Computed values

intermetallic Sc<sub>3</sub>MgZn in Cmcm | r2SCAN | average Mg Bader charge: -0.07 e | average Zn Bader charge: -2.52 e